Compound, Space group, Method, Result
Ti6Ga2C, P-62m, GAM, cell volume 133.7 Å³; number of formula units Z 1; volume per atom 14.86 Å³
TaNiAgAl, F-43m, DFT-r2SCAN, cell volume (Z = 4) 236.6 Å³; volume per atom 14.79 Å³
Zr4Al3, P6/mmm, DFT-r2SCAN, cell volume (7 atoms) 137.9 Å³
YCo4Sn, Cmmm, DFT-PBEsol, cell volume (Z = 2) 177.7 Å³; volume per atom 14.81 Å³
SnGe5Si2, Cm, PET-OMat-S (machine-learned potential), cell volume 388.0 Å³; number of formula units Z 2
NbWS3Te, P3m1, DFT (LDA), cell volume 115.3 Å³; number of atoms in the cell 6
eta-AuSn4, Ccce, DFT (LDA), cell volume 491.3 Å³; number of atoms in the cell 20
Lu3CuO5, R-3, DFT-r2SCAN, "cell volume (hexagonal axes, 216 atoms) 2914 Å³"
Na2YSbS4, P2/m, DFT-PBEsol, cell volume 178.2 Å³; number of formula units Z 1; volume per atom 22.27 Å³
Sn3Si, P-4m2, PET-OMAD-S (machine-learned potential), cell volume 122.6 Å³; number of formula units Z 1
Cu2VO5, Pnnm, r2SCAN+U, cell volume 420.2 Å³; number of formula units Z 4
ScCuSi, P6_3/mmc, DFT-HSE06, cell volume 96.04 Å³; number of formula units Z 2; volume per atom 16.01 Å³
WPd6Au2, C2/m, DFT-PBEsol, cell volume 271.0 Å³; number of formula units Z 2; volume per atom 15.06 Å³
Sn2SiSe6, R-3, r2SCAN+D3(BJ), cell volume (hexagonal axes) 666.0 Å³; number of formula units Z 3; volume per atom 24.67 Å³
PtPd2NiGe4, Pm, SOGGA11, cell volume 128.3 Å³; number of formula units Z 1; volume per atom 16.04 Å³
Cu2NiSnS4, Fmm2, DFT-r2SCAN, cell volume (32 atoms) 614.4 Å³; volume per atom 19.20 Å³
RhIr2Zn5, I4/mmm, DFT-r2SCAN, cell volume (16 atoms) 215.5 Å³; volume per atom 13.47 Å³
In2ScAlO6, P4/mmm, SevenNet-l3i5 (machine-learned potential), cell volume 118.8 Å³; number of formula units Z 1; volume per atom 11.88 Å³
Nb4MoC2N3, P-6m2, DFT-r2SCAN, cell volume 108.8 Å³; number of formula units Z 1; volume per atom 10.88 Å³
CaGaBi2, P4/nmm, r2SCAN+rVV10, cell volume 222.2 Å³; number of formula units Z 2
NbNi4Ir, F-43m, DFT-PBE, cell volume (Z = 4) 295.9 Å³
LaNi2PN, Cmcm, DFT-r2SCAN, cell volume 274.2 Å³; number of atoms in the cell 20; volume per atom 13.71 Å³
Ag16Cd8RuSi7Se24S8, Cm, HSEsol, cell volume 3078 Å³; number of formula units Z 2; volume per atom 24.05 Å³
Rh2P, Fm-3m, DFT-PBE, cell volume 170.3 Å³; number of formula units Z 4